First-principles data

crystal, space group, system, method, DOS within ~0.2 eV of E_F [states/eV per atom]
cubic PdGa, P2₁3, on the lattice of PdAl, r²SCAN+rVV10, 0.251